Computed values

Compound; Space group; Method; Remark; Result
amorphous indium tin gallium oxide (Sn/(In+Sn+Ga) = 0.1, Ga/(In+Sn+Ga) = 0.05); -; r²SCAN+rVV10; a learned potential made the glass; "mass per unit volume 6.836 g/cc; modulus of elasticity in tension 112.541 GPa; mean number of nearest neighbours around a cation 5.683; mean bond length 2.143 Å; energy of formation ΔE_f -1.790 eV per atom"
Pd₄Mg₄GeSb₃; #215; r²SCAN+rVV10; -; "crystal density 6.65 g/cc; signed distance to the hull of all other phases (positive above) 34 meV/atom; E_coh per atom 3.71 eV per atom; N(E_F) 0.34 per eV per atom"
VTa₅TlCs₅F₃₆; #2; DFT (r2SCAN); -; "crystal density 4.91 g/cc; signed distance to the hull of all other phases (positive above) 2 meV/atom; E_coh per atom 5.11 eV per atom"
amorphous Si62Mg31Ti7 oxide; -; a learned potential; -; "density (d) 2.492 g/cc; total atomic number density 72.965 atoms/nm³; mean cation co-ordination number 4.259"
amorphous N₀.₄Cu₀.₃₂Ta₀.₂₈; -; DFT (r2SCAN); a learned potential made the glass; "mass per unit volume 9.819 g/cc; mean coordination number 7.560; mean bond length 2.458 Å; energy of formation ΔE_f -0.519 eV per atom"
WTi₃C; #221; DFT (r2SCAN); -; "crystal density 7.81 g/cc; E_coh per atom 6.18 eV per atom; N(E_F) 0.49 per eV per atom"
Ga₂PbO₄; #62; DFT-PBEsol; -; "crystal density 7.05 g/cc; signed distance to the hull of all other phases (positive above) 58 meV/atom"
W₅Nb₂; #166; DFT (r2SCAN); -; "crystal density 15.97 g/cc; signed distance to the hull of all other phases (positive above) 7 meV/atom; E_coh per atom 7.58 eV per atom; N(E_F) 0.41 per eV per atom"
Ni₆WNb; #25; DFT (r2SCAN); -; "crystal density 11.07 g/cc; signed distance to the hull of all other phases (positive above) -5 meV/atom; E_coh per atom 5.47 eV per atom; N(E_F) 0.58 per eV per atom"
amorphous Hf₀.₈₈La₀.₁₂Ox; -; r²SCAN+rVV10; a learned potential made the glass; volumetric mass density 9.02 g/cc
amorphous Se₀.₄₉As₀.₄₁Ge₀.₁; -; a learned potential; -; "density (d) 4.242 g/cc; total atomic number density 33.316 atoms/nm³; mean coordination number 2.621"
Sc₂Sr₂GeO₃; #129; DFT (r2SCAN); -; "crystal density 4.42 g/cc; signed distance to the hull of all other phases (positive above) 166 meV/atom; E_coh per atom 5.51 eV per atom; N(E_F) 0.20 per eV per atom"
amorphous Co₀.₆₁Fe₀.₂Ta₀.₁₂Cu₀.₀₇; -; DFT (r2SCAN); a learned potential made the glass; "mass per unit volume 10.105 g/cc; mean coordination number 12.5; mean bond length 2.574 Å; energy of formation ΔE_f 0.091 eV per atom"
Ni₆SiS₂; #119; DFT (r2SCAN); -; "crystal density 6.79 g/cc; signed distance to the hull of all other phases (positive above) 29 meV/atom; E_coh per atom 4.68 eV per atom; N(E_F) 0.59 per eV per atom"
GaIn₂BP₄; #39; hybrid DFT (HSE06); -; "crystal density 4.477 g/cc; mean nearest-neighbour distance 2.224 Å; cell length a 7.744 Å; unit-cell edge length b 7.605 Å; c 10.94 Å"
In₄C₆Te₅; #160; r²SCAN+rVV10; -; "crystal density 5.23 g/cc; signed distance to the hull of all other phases (positive above) 22 meV/atom; E_coh per atom 4.86 eV per atom"